Within SCAN, Cs₂SnCl₂At₂ in I4/mmm (at 0.5 GPa) is found to have a mean electron mass of 0.28 electron masses.

CaSi₆N₈ in Imm2 was studied in r2SCAN, where its mean electron mass equals 1.40 electron masses.

Within r2SCAN, SrPbHg₂F₈ in I4̄m2 is found to have a mean electron mass of 2.20 electron masses.

Within r2SCAN, K2SbF5 in P21/c is found to have a mean electron mass of 1.70 electron masses.

Within r2SCAN+U+rVV10, V(CO₃)₂ in P1̄ is found to have a mean electron mass of 3.00 electron masses.

Within r2SCAN, K2NiF4-type Ca₂SiO₄ is found to have a mean electron mass of 0.64 electron masses.

Within r2SCAN+rVV10, Sr₂VS₄ in P2₁/m is found to have a mean electron mass of 12.00 electron masses.

Rb₂UIBr₅ in Cm was studied in r2SCAN+U, where its mean electron mass equals 9.70 electron masses.

MgSnVF₆ in P3̄1c was studied in r2SCAN+U, where its mean electron mass equals 0.88 electron masses.

Within r2SCAN+rVV10, Tl₂GdP₂S₇ in C2/m is found to have a mean electron mass of 1.30 electron masses.

Within vdW-DF3-opt1, K₃NaC₄N₄ in Fmm2 (remark: doubtful) is found to have a mean electron mass of 1.74 electron masses.

Within r2SCAN+rVV10, K₂MgHf₂Se₆ in C2/m is found to have a mean electron mass of 0.74 electron masses.

Within LDA, MgHgZn₆S₄Se₄ in Fmm2 is found to have a mean electron mass of 0.10 electron masses.

Within PBEsol, CsInZrF₆ in C2 is found to have a mean electron mass of 1.35 electron masses.

Within r2SCAN, CaAg2S2 in P-3m1 is found to have a mean electron mass of 0.22 electron masses.

Y2O2Te in I4/mmm (+2% biaxial strain in the (110) plane) was studied in vdW-DF-cx (remark: doubtful), where its mean electron mass equals 1.87 electron masses.

RbAsH₂ in Imm2 was studied in r2SCAN, where its mean electron mass equals 0.32 electron masses.

Al₄N₃P in Cm was studied in AM05, where its mean electron mass equals 0.27 electron masses.

TlAuSe in Pmma was studied in r2SCAN+rVV10, where its mean electron mass equals 0.15 electron masses.

Na2LiCrBr6 in R3 was studied in r2SCAN+U+rVV10, where its mean electron mass equals 8.20 electron masses.

Within r2SCAN+rVV10, SrSnOTe in Pbcm is found to have a mean electron mass of 0.50 electron masses.

KPI₄ in C2 was studied in r2SCAN+rVV10, where its mean electron mass equals 1.80 electron masses.

KAlSiO₄ in I4̄ was studied in r2SCAN+D4, where its mean electron mass equals 0.51 electron masses.

InAlN₂ in P3m1 was studied in LAK, where its mean electron mass equals 0.19 electron masses.